{"formula": "tetragonal ZnAl2GeN4", "sg": "I-42m", "case": "temperature: 300", "xc": "HSE06", "HSE06 lattice thermal conductivity κ_lat in the c direction at 300 K from the phonon Boltzmann equation [W/mK]": 76.32}
{"formula": "orthorhombic ZrSnO4", "sg": "Cmmm", "case": "temperature: 300", "xc": "HSE06", "HSE06 lattice thermal conductivity κ_lat in the c direction at 300 K from the phonon Boltzmann equation [W/mK]": 40.97}
{"formula": "cuprite (Cu2O)", "case": "temperature: 300", "xc": "HSE06", "HSE06 lattice thermal conductivity κ_lat in the c direction at 300 K from the phonon Boltzmann equation [W/mK]": 8.06, "observed": "thermal conductivity = 0.0558 W/(cm K) (299.6 K, 99.96% pure, large single crystal)"}